DFT results

hexagonal La₃Mg₃Ir₂Pt in P6̄2m was studied in r2SCAN, where its bare conduction-electron plasma energy E_p equals 2.65 eV, its smallest principal Drude plasma energy ħω_p equals 2.23 eV, its lowest plasmon frequency equals 11.89 eV, its LSPR quality factor −ε′/ε″ (λ = 633 nm) equals 0.10, its solar absorptance α_s (opaque) equals 40 % and its VLT (10 nm film) equals 25 %.

La2S3 in Pnma was studied in r2SCAN+rVV10, where its first-order pressure coefficient of the electronic gap equals -30.8 meV/GPa, its computed derivative of the band gap with respect to ln V equals 2.36 eV, its computed rate of change of the minimum vertical gap with the natural logarithm of volume equals 2.36 eV and its B equals 76.4 GPa.

CdZrZn in P4/nmm was studied in HSEsol, where its mean atomic volume equals 19.0 Å³ per atom.

A nitrogen substitutional on oxygen (N_O) in orthorhombic Cd₂BeO₃ in Cmc2₁ (site 8b at 0.14 0.19 0.55) was studied in r2SCAN with HSE06 band edges, where its ZPL energy for hole capture by the -1 charge state equals 1.66 eV, its reorganisation energy λ for hole capture by a centre of charge -1 equals 0.56 eV, its average phonon energy ⟨ħω⟩ for hole trapping at a defect of charge -1 equals 50 meV, its Huang–Rhys factor (lower bound) for hole capture in the -1 charge state equals 11.2, its classical NMP hole-capture barrier (initial charge state -1) equals 0.54 eV and its E_em (radiative h⁺ capture, initial charge -1) equals 1.10 eV.

monoclinic PdZnInGa in Cm was studied in r2SCAN, where its density of states at the Fermi level equals 0.25 per eV per atom.

Within r2SCAN+rVV10, La6P5 in C2/m is found to have a product of resistivity and electron mean free path along the least favourable axis of 37.3 ×10⁻¹⁶ Ω m² and a transport spin polarization of 3 %.

Dy on Hg's site in Hg2ZnTe3 in Cc (site 4a at 0 0.08 0, in the growth that favours it most) was studied in r2SCAN+rVV10 with HSE06 band edges, where its formation energy at the VBM for charge state +1 equals 0.87 eV and its formation energy at the VBM for charge state 0 equals 1.53 eV.

a tetragonal FePt₂Be(1 0 1) slab in P4/mmm was studied in r2SCAN, where its surface energy γ equals 2.14 J m-2.